Calculated properties

[r2SCAN with spin-orbit coupling] CuInSnSe4 (space group I-4): r2SCAN Rashba coefficient αR at the valence band maximum = 0.07 eV Å, valley splitting energy at the top of the valence band with the r2SCAN meta-GGA = 0.000 meV